Simulation summary

1. BaMg2AuGa intermetallic (I4mm, #107): DFT-r2SCAN electron occupation of the 4p subshell per gallium atom 3.5, normalized first moment of the occupied Ga 4p projected density of states about EF -1.47 eV
2. ErPdP (erbium palladium phosphide) (Pnma, #62): DFT-r2SCAN electron occupation of the 5d subshell per erbium atom 2.2, electron occupation of the 4d subshell per palladium atom 9.3, normalized first moment of the occupied Pd 4d projected density of states about EF -3.83 eV, electron occupation of the 3p subshell per phosphorus atom 3.8, normalized first moment of the occupied P 3p projected density of states about EF -4.15 eV
3. YBiO3 (yttrium bismuth oxide) (C2/m, #12): DFT-r2SCAN electron occupation of the 4d subshell per yttrium atom 1.2, yttrium 4d band centre (filled states only, valence band top at zero) -2.93 eV, electron occupation of the 6s subshell per bismuth atom 1.7, bismuth 6s band centre (filled states only, valence band top at zero) -8.40 eV, electron occupation of the 6p subshell per bismuth atom 1.4, bismuth 6p band centre (filled states only, valence band top at zero) -3.49 eV
4. C8H7BrO3 (C2/c, #15): r²SCAN+rVV10 electron occupation of the 4p subshell per bromine atom 5.0, bromine 4p band centre (filled states only, valence band top at zero) -2.40 eV
5. La6RhIr2 (C2/c): DFT-r2SCAN electron occupation of the 5d subshell per iridium atom 8.0, normalized first moment of the occupied Ir 5d projected density of states about EF -2.93 eV
6. YAgP2 (yttrium silver phosphide) (P4/nmm, #129): DFT-r2SCAN electron occupation of the 4d subshell per yttrium atom 2.1, electron occupation of the 4d subshell per silver atom 9.8, normalized first moment of the occupied Ag 4d projected density of states about EF -4.77 eV, electron occupation of the 3p subshell per phosphorus atom 3.7, normalized first moment of the occupied P 3p projected density of states about EF -2.73 eV
7. Pt13In9 (C2/m): DFT-r2SCAN electron occupation of the 5d subshell per platinum atom 9.1, normalized first moment of the occupied Pt 5d projected density of states about EF -3.24 eV, electron occupation of the 5s subshell per indium atom 1.1, normalized first moment of the occupied In 5s projected density of states about EF -6.54 eV, electron occupation of the 5p subshell per indium atom 2.0, normalized first moment of the occupied In 5p projected density of states about EF -4.29 eV
8. SrBi2S4 (strontium bismuth sulfide) (Cmcm, #63): r²SCAN+rVV10 electron occupation of the 6s subshell per bismuth atom 2.0, bismuth 6s band centre (filled states only, valence band top at zero) -9.95 eV, electron occupation of the 6p subshell per bismuth atom 2.1, electron occupation of the 3p subshell per sulfur atom 4.9, sulfur 3p band centre (filled states only, valence band top at zero) -2.11 eV
9. Ba2Cu2Si (R-3m): r²SCAN+rVV10 electron occupation of the 5p subshell per barium atom 6.0, normalized first moment of the occupied Ba 5p projected density of states about EF -14.45 eV, electron occupation of the 3d subshell per copper atom 9.8, normalized first moment of the occupied Cu 3d projected density of states about EF -3.63 eV, electron occupation of the 3p subshell per silicon atom 3.9, normalized first moment of the occupied Si 3p projected density of states about EF -3.19 eV
10. Zn4In intermetallic (Cmcm, #63): DFT-r2SCAN electron occupation of the 3d subshell per zinc atom 10, normalized first moment of the occupied Zn 3d projected density of states about EF -7.83 eV, electron occupation of the 5s subshell per indium atom 1.5, normalized first moment of the occupied In 5s projected density of states about EF -5.63 eV, electron occupation of the 5p subshell per indium atom 2.9, normalized first moment of the occupied In 5p projected density of states about EF -3.98 eV
11. Bi2 Sb1 Te6 Tl3 (C2/m, #12): r²SCAN+rVV10 electron occupation of the 5s subshell per antimony atom 1.9, antimony 5s band centre (filled states only, valence band top at zero) -8.86 eV, electron occupation of the 5p subshell per antimony atom 2.7, electron occupation of the 5s subshell per tellurium atom 1.8, tellurium 5s band centre (filled states only, valence band top at zero) -11.05 eV, electron occupation of the 5p subshell per tellurium atom 4.3
12. La2MgCoAl intermetallic (P4/mmm, #123): DFT-r2SCAN electron occupation of the 5d subshell per lanthanum atom 2.4, normalized first moment of the occupied La 5d projected density of states about EF -1.91 eV, electron occupation of the 4f subshell per lanthanum atom 0.2, normalized first moment of the occupied La 4f projected density of states about EF -1.37 eV, electron occupation of the 3d subshell per cobalt atom 8.0, normalized first moment of the occupied Co 3d projected density of states about EF -2.03 eV
13. CaMg5(CO3)(PO4)3(OH) (P-1, #2): r²SCAN+rVV10 electron occupation of the 2p subshell per oxygen atom 5.2, oxygen 2p band centre (filled states only, valence band top at zero) -2.81 eV
14. HfZr2Se6 (P-3m1): r²SCAN+rVV10 electron occupation of the 5d subshell per hafnium atom 2.6, electron occupation of the 4d subshell per zirconium atom 2.7, electron occupation of the 4p subshell per selenium atom 4.5, selenium 4p band centre (filled states only, valence band top at zero) -2.56 eV
15. VAlB4 (vanadium aluminum boride) (Immm, #71): DFT-r2SCAN electron occupation of the 3d subshell per vanadium atom 3.9, normalized first moment of the occupied V 3d projected density of states about EF -2.78 eV, electron occupation of the 3p subshell per aluminum atom 1.4, normalized first moment of the occupied Al 3p projected density of states about EF -8.72 eV, electron occupation of the 2p subshell per boron atom 2.7, normalized first moment of the occupied B 2p projected density of states about EF -5.85 eV
16. CaNiGe (P21/c): DFT-r2SCAN electron occupation of the 3d subshell per nickel atom 9.0, normalized first moment of the occupied Ni 3d projected density of states about EF -2.00 eV, electron occupation of the 4s subshell per germanium atom 1.6, normalized first moment of the occupied Ge 4s projected density of states about EF -8.87 eV, electron occupation of the 4p subshell per germanium atom 3.6, normalized first moment of the occupied Ge 4p projected density of states about EF -2.84 eV
17. Zr4CuZn (P4/mmm): DFT-r2SCAN electron occupation of the 4d subshell per zirconium atom 3.2, normalized first moment of the occupied Zr 4d projected density of states about EF -1.66 eV, electron occupation of the 3d subshell per copper atom 9.7, normalized first moment of the occupied Cu 3d projected density of states about EF -3.50 eV, electron occupation of the 3d subshell per zinc atom 9.9, normalized first moment of the occupied Zn 3d projected density of states about EF -7.42 eV
18. SrCaPdSi3 (strontium calcium palladium silicide) (Fmmm, #69): DFT-r2SCAN electron occupation of the 4d subshell per palladium atom 9.4, normalized first moment of the occupied Pd 4d projected density of states about EF -3.31 eV, electron occupation of the 3p subshell per silicon atom 3.3, normalized first moment of the occupied Si 3p projected density of states about EF -2.69 eV
19. Hf2PdSb (hafnium palladium antimonide) (P2_1/m, #11): DFT-r2SCAN electron occupation of the 5p subshell per antimony atom 3.7, normalized first moment of the occupied Sb 5p projected density of states about EF -4.04 eV
20. CaRh (Cmcm): DFT-r2SCAN electron occupation of the 4d subshell per rhodium atom 8.7, normalized first moment of the occupied Rh 4d projected density of states about EF -1.93 eV
21. Cs3U2NpSe6 (cesium uranium neptunium selenide) (C2/m, #12): r²SCAN+rVV10 electron occupation of the 5p subshell per cesium atom 6.0, normalized first moment of the occupied Cs 5p projected density of states about EF -10.18 eV, electron occupation of the 6d subshell per uranium atom 2.0, electron occupation of the 5f subshell per uranium atom 3.2, normalized first moment of the occupied U 5f projected density of states about EF -0.33 eV, electron occupation of the 6d subshell per neptunium atom 1.9
22. KLiPuO3 (P21/m): r²SCAN+U electron occupation of the 3p subshell per potassium atom 6.0, potassium 3p band centre (filled states only, valence band top at zero) -13.63 eV, electron occupation of the 6d subshell per plutonium atom 1.4, plutonium 6d band centre (filled states only, valence band top at zero) -3.66 eV, electron occupation of the 5f subshell per plutonium atom 4.8, plutonium 5f band centre (filled states only, valence band top at zero) -1.53 eV
23. C1 Cs1 F1 O3 Pb1 (P-6m2, #187): DFT-r2SCAN electron occupation of the 5p subshell per cesium atom 5.9, cesium 5p band centre (filled states only, valence band top at zero) -6.53 eV, electron occupation of the 6s subshell per lead atom 1.9, lead 6s band centre (filled states only, valence band top at zero) -5.53 eV, electron occupation of the 6p subshell per lead atom 0.8, lead 6p band centre (filled states only, valence band top at zero) -3.52 eV
24. CaGa2 (P63/mmc): DFT-r2SCAN electron occupation of the 4s subshell per gallium atom 1.2, normalized first moment of the occupied Ga 4s projected density of states about EF -6.95 eV, electron occupation of the 4p subshell per gallium atom 2.5, normalized first moment of the occupied Ga 4p projected density of states about EF -2.95 eV